With r2SCAN+rVV10 with HSE06 band edges, we obtain for PtSTe on PtSe2 a conduction band offset (PtSTe relative to PtSe$_2$) of 0.144 eV.

With r2SCAN+rVV10 with HSE06 band edges, we obtain for BN on WSe2 a conduction band offset (BN relative to WSe$_2$) of 2.44 eV.

With r2SCAN+rVV10 with HSE06 band edges, we obtain for HfS2 on PbI2 a conduction band offset (HfS$_2$ relative to PbI$_2$) of -0.618 eV.

With r2SCAN+rVV10 with HSE06 band edges, we obtain for PbO on MoTe2 a conduction band offset (PbO relative to MoTe$_2$) of 1.81 eV.

Calculations on a WTeS/tungsten diselenide heterobilayer with r2SCAN+rVV10 with HSE06 band edges yield a conduction band offset (WTeS relative to WSe$_2$) of -0.839 eV.

Calculations on a hafnium disulfide/tungsten diselenide heterobilayer with r2SCAN+rVV10 with HSE06 band edges yield a conduction band offset (HfS$_2$ relative to WSe$_2$) of -1.325 eV.

Calculations on a Bi$_2$Te$_2$Se/germanium monohydride heterobilayer with r2SCAN+rVV10 with HSE06 band edges yield a conduction band offset (Bi$_2$Te$_2$Se relative to GeH) of -1.81 eV.

With r2SCAN+rVV10 with HSE06 band edges, we obtain for a calcium hydroxide/gallium(II) sulfide heterobilayer a conduction band offset (Ca(OH)$_2$ relative to GaS) of 2.53 eV.

With r2SCAN+rVV10 with HSE06 band edges, we obtain for a molybdenum disulfide/indium monoselenide heterobilayer a conduction band offset (MoS$_2$ relative to InSe) of -0.114 eV.